Q: What does the Boltzmann equation for a metal (on r2SCAN's electron-phonon coupling, with PBEsol's spin-orbit correction) give for HfTaAl6 (space group P4/mmm) (spin-orbit: if heavy)?
A: The resistivity due to electron-phonon scattering at room temperature is 16.49 μΩ cm, the phonon-limited resistivity at room temperature along the most conductive direction (r2SCAN, with any spin-orbit correction) is 14.87 μΩ cm, the r2SCAN electrical resistivity anisotropy ratio (max/min, including any SOC correction) is 1.42, the conduction-electron mean free path at room temperature calculated with r2SCAN plus any correction for spin-orbit interaction is 18.9 nm, the Drude relaxation time at room temperature (r2SCAN, with any spin-orbit correction) is 31.3 fs and the electrical resistivity of a square nanowire 8 nm wide at room temperature (r2SCAN, with any SOC correction) is 49.2 μΩ cm.